Simulation summary

Crystal & Symmetry & Method & Result \\
\hline
CuHg₂TlTe₄ & Cm & mBEEF & cell volume (16 atoms) 525.5 Å³ \\
Ga2Al2SbPAs2 & C2 & GFN1-xTB (tight binding) & conventional cell volume 375.7 Å³; number of atoms in the cell 16 \\
zinc-blende SiGe & - & SevenNet-0 (machine-learned potential) & conventional cell volume 175.3 Å³; number of formula units Z 4; volume per atom 21.91 Å³ \\
kesterite Li₂CuPS₄ & - & r²SCAN & unit cell volume (Z = 2) 298.1 Å³ \\
TlCr5Se8 & C2/m & r²SCAN & cell volume 608.7 Å³; number of atoms in the cell 28 \\
YPtAs & P6₃mc & WC & unit-cell volume (6 atoms) 118.7 Å³; volume per atom 19.78 Å³ \\
Ru₃Ag & Immm & GGA-PBE & cell volume 121.9 Å³; number of formula units Z 2 \\
Cu₂PbO₂ & C2/c & PET-MAD-S 1.6 (machine-learned potential) & volume of the unit cell (20 atoms) 299.1 Å³; volume per atom 14.95 Å³ \\